{"formula": "wurtzite gallium arsenide", "xc": "PBE+D3(BJ)", "cell volume V [Å³]": 92.34, "number of atoms in the cell": 4, "volume per atom [Å³]": 23.08}
{"formula": "LiZn2GaO4", "sg": "Pc", "xc": "r2SCAN meta-GGA", "unit-cell volume (Z = 2) [Å³]": 179.7, "volume per atom [Å³]": 11.23}
{"formula": "ordered TiPtSn0.75Si0.25", "sg": "P-43m, #215", "xc": "TM", "unit cell volume [Å³]": 225.0, "number of atoms in the cell": 12}
{"formula": "TmInTe2 (thulium indium telluride)", "sg": "R-3m, #166", "xc": "GGA-PBEsol", "cell volume V (hexagonal axes) [Å³]": 371.5, "number of formula units Z": 3, "volume per atom [Å³]": 30.95}
{"formula": "PrSCl", "sg": "P4/nmm, #129", "xc": "MACE-MPA-0+D3(BJ) (machine-learned potential)", "conventional cell volume (6 atoms) [Å³]": 135.5, "volume per atom [Å³]": 22.58}
{"formula": "Al5P4Sb", "sg": "R3m, #160", "xc": "DFT-LDA", "cell volume (hexagonal axes) [Å³]": 644.6, "number of formula units Z": 3}
{"formula": "Zr8PdSbAs3Te8", "sg": "R-3m, #166", "xc": "r2SCAN meta-GGA", "unit cell volume (hexagonal axes, 63 atoms) [Å³]": 1621, "volume per atom [Å³]": 25.73}
{"formula": "Pb2FeNbO6 (lead iron niobium oxide)", "sg": "Fm-3m, #225", "xc": "GGA-PBEsol", "remark": "not the ground state", "volume of the unit cell (40 atoms) [Å³]": 504.2}
{"formula": "Rh5AgIn4 intermetallic", "sg": "P4/mmm, #123", "xc": "PET-MAD-S 1.6 (machine-learned potential)", "cell volume (Z = 1) [Å³]": 163.3, "volume per atom [Å³]": 16.33}
{"formula": "Ti5Si (titanium silicide)", "sg": "Cmmm, #65", "xc": "r2SCAN meta-GGA", "volume of the unit cell [Å³]": 193.5, "number of formula units Z": 2}
{"formula": "SbNS2Cl6", "sg": "Immm, #71", "xc": "r2SCAN+D3(BJ)", "cell volume (Z = 2) [Å³]": 506.8}
{"formula": "SrAu2", "sg": "P6/mmm", "xc": "r2SCAN meta-GGA", "unit-cell volume (Z = 1) [Å³]": 76.35}
{"formula": "WNi2Si2 (tungsten nickel silicide)", "sg": "I4/mmm, #139", "xc": "WC", "cell volume V (Z = 2) [Å³]": 123.7}
{"formula": "SrBi4O6Br2", "sg": "I4/mmm", "xc": "HSE06+D3(BJ)", "conventional cell volume [Å³]": 469.7, "number of formula units Z": 2}
{"formula": "LiCu4S4", "sg": "P-3m1", "xc": "r2SCAN meta-GGA", "unit cell volume [Å³]": 142.6, "number of atoms in the cell": 9, "volume per atom [Å³]": 15.84}
{"formula": "C7H6P2", "sg": "P21, #4", "xc": "HSE06+D3", "unit cell volume (Z = 2) [Å³]": 369.7}
{"formula": "Ru4HfBa6CsO18", "sg": "P-3m1, #164", "xc": "r2SCAN+rVV10", "unit cell volume [Å³]": 477.3, "number of atoms in the cell": 30, "volume per atom [Å³]": 15.91}
{"formula": "Ti5Ru3 intermetallic", "sg": "P4/mmm, #123", "xc": "PET-OMat-S (machine-learned potential)", "unit-cell volume [Å³]": 121.0, "number of atoms in the cell": 8}
{"formula": "SrHfO3", "sg": "P4/mbm", "xc": "SevenNet-0 (machine-learned potential)", "unit-cell volume (Z = 2) [Å³]": 139.6}
{"formula": "ruthenium tetraphosphide", "sg": "C2221, #20", "xc": "optB88-vdW", "unit cell volume (20 atoms) [Å³]": 321.3}
{"formula": "Pb3CdSe4 (lead cadmium selenide)", "sg": "Amm2, #38", "xc": "rev-vdW-DF2", "cell volume [Å³]": 443.4, "number of atoms in the cell": 16, "volume per atom [Å³]": 27.71}
{"formula": "silver tantalate", "sg": "R-3c, #167", "xc": "r2SCAN meta-GGA", "cell volume (hexagonal axes, Z = 6) [Å³]": 363.6}
{"formula": "PtAg3 intermetallic", "sg": "Pm-3m, #221", "xc": "r2SCAN+SOC", "unit-cell volume (Z = 1) [Å³]": 66.34, "volume per atom [Å³]": 16.59}
{"formula": "Hf2CuAs4 (hafnium copper arsenide)", "sg": "P-4m2, #115", "xc": "r2SCAN meta-GGA", "conventional cell volume [Å³]": 127.3, "number of atoms in the cell": 7}
{"formula": "In2BaTe2S2", "sg": "C2, #5", "xc": "r2SCAN+rVV10", "cell volume (14 atoms) [Å³]": 467.7, "volume per atom [Å³]": 33.41}
{"formula": "TiS2I2", "sg": "P-1, #2", "xc": "vdW-DF-C09", "unit cell volume (10 atoms) [Å³]": 273.5}
{"formula": "Li2TaNbO6", "sg": "R3", "xc": "GGA-PBE", "unit cell volume (hexagonal axes, 30 atoms) [Å³]": 327.1, "volume per atom [Å³]": 10.90}
{"formula": "YCuIn", "sg": "C2/m", "xc": "vdW-DF2", "volume of the unit cell (Z = 4) [Å³]": 281.5, "volume per atom [Å³]": 23.46}
{"formula": "Mg3TaO5 (magnesium tantalum oxide)", "sg": "P1, #1", "xc": "r2SCAN meta-GGA", "cell volume V [Å³]": 557.8, "number of formula units Z": 6}
{"formula": "Bi2B6O9S3", "sg": "P-1, #2", "xc": "r2SCAN+rVV10", "volume of the conventional unit cell [Å³]": 1111, "number of atoms in the cell": 80}
{"formula": "Mg2ZnBeTe4 (magnesium zinc beryllium telluride)", "sg": "Pmn21, #31", "xc": "r2SCAN meta-GGA", "cell volume V (16 atoms) [Å³]": 471.5, "volume per atom [Å³]": 29.47}
{"formula": "titanium silicon carbide MAX phase", "xc": "r2SCAN meta-GGA", "volume of the unit cell (Z = 2) [Å³]": 144.1}